First-principles data

compound, space group, theory, result
ScCu5, "P6/mmm, no. 191", HSE06, volume of the unit cell (6 atoms) 85.45 Å³; volume per atom 14.24 Å³
PbAs2O6, "P-31m, no. 162", MACE-MPA-0 (machine-learned potential), unit-cell volume 120.0 Å³; number of formula units Z 1; volume per atom 13.33 Å³